Computed values

ReNb2Ta [Fm-3m]
functional: r2SCAN meta-GGA
atomic volume: 17 Å^3/atom

Na5SbO5 [C2/c]
functional: r2SCAN meta-GGA
atomic volume: 14 Å^3/atom

zirconium disulfide [R-3m]
functional: PET-OMat-S+D3(BJ) (machine-learned potential)
atomic volume: 22 Å^3/atom

ZnPd3Ni [C2/m]
functional: r2SCAN meta-GGA
atomic volume: 14 Å^3/atom

W5AlTa4 [P4/mmm]
functional: HSE06 hybrid DFT
atomic volume: 16 Å^3/atom

AlMn5Hf2B2 [P4/mbm]
functional: r2SCAN meta-GGA
atomic volume: 12 Å^3/atom

ZnSc3Ru2 [P4/mmm]
functional: WC
atomic volume: 17 Å^3/atom

Zn3Ni2Y4 [P2/m]
functional: r2SCAN meta-GGA
atomic volume: 21 Å^3/atom

BaYAg4 [F-43m]
functional: r²SCAN-L
atomic volume: 24 Å^3/atom

Ni4ScSi3 [Amm2]
functional: r2SCAN meta-GGA
atomic volume: 12 Å^3/atom

SnIn5 [Cmmm]
functional: HSE06 hybrid DFT
atomic volume: 27 Å^3/atom

Sc2S2Se [R-3m]
functional: PET-OMAD-S+D3(BJ) (machine-learned potential)
atomic volume: 20 Å^3/atom

wurtsalt ZnZrN2 [P3m1], at 5 GPa
functional: WC
atomic volume: 12 Å^3/atom

TaAu3SeTe3 [R3m]
functional: r²SCAN+D3(BJ)
atomic volume: 29 Å^3/atom

AgLiAl2Se4 [I-4]
functional: r2SCAN meta-GGA
atomic volume: 24 Å^3/atom

Co3ScGe2 [P6/mmm]
functional: r2SCAN meta-GGA
atomic volume: 14 Å^3/atom